HSE06 + spin-orbit coupling run on C6H6AgClN4O4 in No. 2, holes finished: maximum S²σ/τ at 300 K = 12 ×10¹⁰ W/(m K² s), maximum S²σ/τ at 600 K = 17 ×10¹⁰ W/(m K² s), maximum S²σ/τ at 900 K = 17 ×10¹⁰ W/(m K² s)
Boltzmann equation in the hybrid HSE06 run on TiY2O5 in No. 62 finished: coherence fraction κC/κL at 300 K (HSE06, BTE) = 29.66 %, κL anisotropy (max/min) at 300 K from the HSE06 phonon BTE = 1.78, min. principal κL (300 K, BTE, HSE06) = 2.15 W/mK, average phonon linewidth-to-frequency ratio at 300 K from the Boltzmann transport equation with HSE06 = 5.40 %, orientation-averaged phonon thermal conductivity at 300 K calculated with the HSE06 hybrid functional = 2.96 W/mK
DFT-PBEsol run on ZnLuIn in No. 189 finished: minimum optical phonon frequency ω_min at the Γ point (imaginary modes negative) = 79.83 1/cm
DFT-HSE06 run on FeSeBr7 in No. 7 finished: maximum absolute local magnetic moment on Fe (atomic-sphere integration) = 3.92 μB, maximum absolute local magnetic moment on Br (atomic-sphere integration) = 0.14 μB
DFT-r2SCAN run on Co2Ti4Ge5 in No. 72 finished: magnetic moment per atom = 0.12 μB per atom
DFT-r2SCAN run on Ru3Ta in No. 166 (remark: metallic, and in good metals electrons carry most of the heat) finished: B/G ratio = 2.62, longitudinal sound velocity = 5.69 km/s, transverse speed of sound = 2.86 km/s, average acoustic velocity = 3.21 km/s, θD = 392 K, amorphous limit of the lattice thermal conductivity = 1.1 W/mK
r²SCAN with HSE06 band edges run on SnTe3O8 in No. 206, Cl_{O} center, on the 48e position, fractional coordinates 0.07, 0.14, 0.6 finished: luminescence band width at 300 K for capture of a hole by the defect with charge -1 = 0.58 eV
DFT-HSE06 run on MnBi2F12 in No. 1 finished: computed smallest direct gap = 2.98 eV, computed E_gap with SO coupling = 2.92 eV
r²SCAN+rVV10 run on TiCoTe2 in No. 64 finished: Co 3d PDOS at EF (states/eV/Co atom) = 0.29, Ti 3d PDOS at EF (states/eV/Ti atom) = 0.31, Te 5s PDOS at EF (states/eV/Te atom) = 0.004, Te 5p PDOS at EF (states/eV/Te atom) = 0.091
r²SCAN+rVV10 run on 1L MoSSe (Se side down) contacted by IrO2 (110) finished: work of separation without relaxation = 0.439 J/m2, monolayer–substrate separation = 2.442 angstrom, contact work function = 6.060 eV, vacuum level change (sheet-covered minus bare surface) = 0.088 eV
DFT-r2SCAN run on NiCoCaAs2 in No. 119 finished: ΔEf = -0.66 eV per atom
r²SCAN+rVV10 run on AmMnBa3S6 in No. 167 finished: DOS(EF) (with SOC) = 0.63 per eV per atom